At the r2SCAN meta-GGA level, the (010) surface of TaVBC (Cmcm) (remark: on (010), O next to Ta, H to C) shows a r2SCAN dissociative adsorption energy of H2O (adjacent fragments) of -0.66 eV.